Computed values

| crystal | space group | case | functional | remark | result |
|---|---|---|---|---|---|
| Cs2PdAs2 | Cmcm | at 300 K | r2SCAN+rVV10 | - | frequency below which phonons contribute 50% of κ_L 28 1/cm; frequency below which phonons contribute 90% of κ_L 66 1/cm |
| Mg-Au-Ga compound MgAuGa2 | Cmcm | - | r²SCAN | - | Au-5d N(E_F) per eV per Au atom 0.068; Ga-4s N(E_F) per eV per Ga atom 0.065; Ga-4p N(E_F) per eV per Ga atom 0.31 |
| Cu-Zn-Bi compound CuZnBi | F-43m | - | MS2 | - | average DOS within approximately ±0.4 eV of the Fermi level 0.314 states/eV per atom |
| O3SeTl2 | C2/m | - | r2SCAN+rVV10 | - | m_e* (⊥ ab) 0.37 m₀; effective mass of electrons along the crystallographic b axis 0.75 m₀; electron effective mass along [100] 1.1 m₀ |
| BaCuFS | P4/nmm | - | PBE | - | average volume per atom 19.4 Å³/atom |
| HfSbTe | Immm | - | Boltzmann equation in the hybrid HSE06 | - | proportion of lattice thermal conductivity due to interband phonon tunnelling at 300 K (Boltzmann transport, HSE06) 0.92 %; average fractional linewidth Γ/ω at T = 300 K from the HSE06 phonon BTE 0.37 % |
| Mn-Pd-Cu compound MnPd2Cu | Fm-3m | - | r²SCAN | - | Mn 3d orbital occupancy per atom 5.4; DOS-weighted average of E − E_F over occupied Mn 3d states -3.09 eV; Pd 4d orbital occupancy per atom 9.5; DOS-weighted average of E − E_F over occupied Pd 4d states -3.14 eV; Cu 3d orbital occupancy per atom 9.8; DOS-weighted average of E − E_F over occupied Cu 3d states -2.24 eV |
| Ag-Au-Zn compound Ag2Au5Zn4 | P-1 | - | r²SCAN | - | ρλ along the worst axis 16.1 ×10⁻¹⁶ Ω m² |
| Mg-Ir-Pt-Sn compound Mg4IrPtSn2 | P-6m2 | - | r²SCAN | - | density of states at the Fermi level 0.16 per eV per atom |
| Ga6N5Sb | Pm | neutral Cu at an interstitial site, 24-atom cell, μ_i = μ_i(pure element) | HSE06 | doubtful: it includes the strain energy of another functional's geometry | defect formation enthalpy ΔH_f 2.69 eV |
| Mg-Ga-Sn compound Mg5GaSn | P4/mmm | - | r²SCAN | - | formation energy from the elements -0.14 eV atom⁻¹ |
| ordered Hg0.25Zn0.75Se | Pmn21 | N atom occupying a Se lattice site, at (0.24, 0.66, 0.36) on the 4b Wyckoff position | HSE06 | further charges may be stable | E(+/-) - E_VBM 0.17 eV; E_CBM - E(+/-) 1.53 eV |